Mg2Pd3Au in P21/m
functional: r2SCAN+rVV10
shear modulus: 43 GPa
Young's modulus: 115 GPa

MgCu in Pm3̄m, No. 221
functional: r2SCAN
shear modulus: 42 GPa
Young's modulus: 106 GPa

ZrFeCo in Imma, No. 74
functional: r2SCAN
shear modulus: 67.9 GPa
Young's modulus: 176 GPa
Poisson ratio: 0.30
density: 7.89 g/cm³
hydrostatic bulk modulus: 146 GPa
universal anisotropy index: 0.27

VSiO4 in I41/amd
functional: r2SCAN
shear modulus: 118 GPa
Young's modulus: 301 GPa